## eta-Zn2Mg (P63/mmc)
r2SCAN results
unit cell volume: 192.1 Å³
number of atoms in the cell: 12